Calculated properties

r2SCAN meta-GGA predicts that LaY4N5 (space group C2/m) has a unit cell volume (60 atoms) of 926.4 Å³.